DFT results

formula, space group, case, functional, remark, result, experiment
IrPt2Y3Zn3, "P-62m, No. 189", -, r2SCAN, -, n(Zn 3d) per atom summed over filled states 10; E_F-referenced center of mass of the occupied Zn 3d partial DOS -7.30 eV, -
ordered MgTe0.875S0.125, "P-43m, No. 215", -, HSEsol, -, formation energy from the elements -1.1 eV/atom, -
B-Nb2O5, "C2/c, No. 15", -, GW (G0W0 from r2SCAN), -, "theoretical smallest direct band-gap energy E_g,dir 4.31 eV; quasiparticle weight at the valence band maximum 0.74; quasiparticle residue at the bottom of the conduction band 0.78; theoretical fundamental gap including spin–orbit effects 4.16 eV; theoretical SOC-corrected minimum direct gap 4.31 eV", "Nb2O5 (orthorhombic, Pbam): band gap 3.5 eV; Nb2O5 (phase not stated): band gap 3.4 eV (approximate)"
CuGaSe2 (110)/YNiSb (110) stack, -, -, r2SCAN+rVV10, -, interfacial work of separation 1.31 J m⁻²; shortest interatomic distance across the interface 2.28 Å; dipole potential step across the interface 1.20 eV, -
CaAgZn, C2/m, -, r2SCAN, -, width of the energy range where the principal components of Re ε differ in sign 0.00 eV; mean imaginary part of the interband dielectric function from 800 to 2500 nm 32, -
Al2PdRu, "Fm-3m, No. 225", -, r2SCAN, -, theoretical E_g 0.0 eV, -
ordered Hf0.5Zr0.5O2, "Pc, No. 7", "Y_Hf–La_Hf complex, ordered alloy", HSE06, the host may rearrange around La_Hf–Y_Hf(+2); the host may rearrange around La_Hf–Y_Hf(+1), ε(+2/+1) − E_v 0.47 eV; E_c − ε(+2/+1) 5.11 eV, -
LiMn11Ge11O32(SO4), P1, -, HSE06, -, cell volume per atom 12 Å³/atom, -
GaIr2Zr2, "Immm, No. 71", -, r2SCAN, -, (ρλ)_max (worst transport axis) 18.3 ×10⁻¹⁶ Ω m², -
C8H13NO3S, P21, -, r2SCAN+rVV10, -, S NQCC (absolute value) 9.87 MHz; S NQR frequency ν_NQR (highest line) 5.23 MHz, -
Be4Cu, "R-3m, No. 166", -, r2SCAN, -, formation energy from the elements 0.0 eV/atom, -
Cs2S8SrU3, "R3m, No. 160", -, r2SCAN+rVV10, -, energy above the convex hull 42 meV atom⁻¹; cohesive energy (E_coh) 5.14 eV/atom; ρ 4.44 g/cm³; spin-orbit-corrected formation energy per atom -1.846 eV/atom, -
cuprite Cu2O, -, N_O, HSE06, shallow levels aren't counted, upper limit of the stable charge-state range 1 e; minimum stable charge -1 e, -
SrAg2Al, Pnma, -, r2SCAN, -, unscreened plasma frequency 2.88 eV; √⟨v_F²⟩ 4.92 ×10⁵ m/s; bulk resistivity × electron mean free path 31.8 ×10⁻¹⁶ Ω m²; lowest free-carrier plasma energy 1.85 eV; Drude plasma energy (maximum over directions) 3.73 eV; resistivity–mean free path product along the best axis 20.4 ×10⁻¹⁶ Ω m², -
MgSnHg2S4, Cm, -, PBEsol, -, cell volume per atom 23 Å³/atom, -
Sc6Se5Te, "C2/m, No. 12", -, r2SCAN, -, orbital-resolved DOS at E_F for Sc 3d (eV⁻¹ per Sc atom) 1.01; orbital-resolved DOS at E_F for Te 5s (eV⁻¹ per Te atom) 0.005; orbital-resolved DOS at E_F for Te 5p (eV⁻¹ per Te atom) 0.074; orbital-resolved DOS at E_F for Se 4p (eV⁻¹ per Se atom) 0.053, -
K3O4P, "Pnma, No. 62", -, r2SCAN with spin–orbit coupling, -, SOC-induced valence-band spin splitting 0.00 meV; coefficient α of the SOC-induced valence-band spin splitting 0.00 eV Å; magnitude of the conduction-band spin splitting 0.00 meV; conduction-band spin-splitting coefficient α 0.00 eV Å, -
As2Er2Ni, "P63/mmc, No. 194", -, HSE06, -, a-axis electrical conductivity per relaxation time σ/τ of the undoped material at 300 K 100 ×10¹⁸ per Ω m s; a-axis electrical conductivity per relaxation time σ/τ of the undoped material at 600 K 110 ×10¹⁸ per Ω m s; a-axis electrical conductivity per relaxation time σ/τ of the undoped material at 900 K 120 ×10¹⁸ per Ω m s; relaxation-time-normalized electrical conductivity of the undoped crystal parallel to the c axis at 300 K 49 ×10¹⁸ per Ω m s; relaxation-time-normalized electrical conductivity of the undoped crystal parallel to the c axis at 600 K 47 ×10¹⁸ per Ω m s; relaxation-time-normalized electrical conductivity of the undoped crystal parallel to the c axis at 900 K 44 ×10¹⁸ per Ω m s, -
Cr2Zn, "I4/mmm, No. 139", -, PET-OMat-S (machine-learned potential), not the ground state, lowest Γ-point phonon frequency excluding acoustic modes (imaginary reported as negative) 135.9 cm^-1, -
PtSi (011)/Ni2Si (100) stack, -, -, r2SCAN+rVV10, -, interfacial work of separation 3.13 J m⁻²; shortest interatomic distance across the interface 2.20 Å; ΔΦ (PtSi relative to Ni2Si) 0.451 eV, -
In2O5P, "P-1, No. 2", calculated at 300 K, r2SCAN, -, force from third-order IFCs as % of that from second-order IFCs at classical thermal displacements 14; percentage contribution of four-phonon processes to the scattering of heat-carrying phonons 9; off-diagonal contribution to lattice thermal conductivity in percent 7, -
Ni7Th2, "R-3m, No. 166", -, r2SCAN with spin–orbit coupling, -, spin magnetisation 0.07 T, -
Sb2ScZr, "I41/amd, No. 141", -, r2SCAN+rVV10, -, Zr NQCC (absolute value) 1.06 MHz; Zr NQR frequency ν_NQR (highest line) 0.319 MHz; Sb-site V_zz 0.79 ×10²¹ V/m²; EFG asymmetry parameter η at the Sb site 0.52; Sb NQCC (absolute value) 10.4 MHz; Sb NQR frequency ν_NQR (highest line) 2.98 MHz, -
B2Al4AsSb5, P3m1, +6.75% shear strain between [0001] and [1-100], TPSS, -, strain energy 10.73 meV atom⁻¹; shear stress σ_s 1.990 GPa, -
LaMgSn2, I-42m, -, HSE06 with spin–orbit coupling, -, undoped thermopower S at 300 K with relaxation time inversely proportional to the DOS 5 μV K⁻¹; undoped thermopower S at 600 K with relaxation time inversely proportional to the DOS 13 μV K⁻¹; undoped thermopower S at 900 K with relaxation time inversely proportional to the DOS 21 μV K⁻¹, -
C2Ge2SnTa5, "R3m, No. 160", -, r2SCAN, -, density of states within about 0.2 eV of the Fermi energy 0.629 states/eV per atom, -
F3Ga, "Cmcm, No. 63", holes, HSE06 with spin–orbit coupling, "The holes are so heavy that they may hop rather than move in bands, which the calculation assumes", maximum PF/τ at 300 K 6.8 ×10¹⁰ W/(m K² s); maximum PF/τ at 600 K 9.1 ×10¹⁰ W/(m K² s); maximum PF/τ at 900 K 9.9 ×10¹⁰ W/(m K² s), -
CoPt9Sc2, "P4/mmm, No. 123", -, r2SCAN, -, DOS at the Fermi level (SOC included) 0.73 per eV per atom; cohesive energy including spin-orbit coupling 5.66 eV/atom, -
F6InRu, "R-3, No. 148", -, r2SCAN and HSE06, -, frequency of the most intense IR-active phonon 515 cm^-1; infrared intensity I_IR of the strongest IR-active phonon 1120 km/mol; total intensity of the IR-active modes 2222 km/mol; largest ω_LO among the polar modes 624 cm^-1, -
CoGeMg, "P4/nmm, No. 129", "(001) biaxial strain, ε_∥ = +1.5%, ε_⊥ = 0", r2SCAN, -, mean nearest-neighbour distance 2.506 Å; distance from cobalt to the closest atom in its first coordination shell 2.383 Å; maximum first-shell Co–neighbour separation r_max 2.383 Å, -
Hf2Rh5Sb, "Pbam, No. 55", -, r2SCAN, -, reflectivity at 450 nm 52 %; reflectivity at 550 nm 53 %; reflectivity at 633 nm 55 %; reflectivity at 650 nm 55 %, -
CuMg6Pt5, "P2/m, No. 10", -, r2SCAN, -, G-modulus 57.1 GPa; elastic modulus 149 GPa; Poisson's ratio 0.30; ρ 10.6 g/cm³; bulk modulus −V(∂P/∂V) 124 GPa; Ranganathan–Ostoja-Starzewski anisotropy index 1.2, -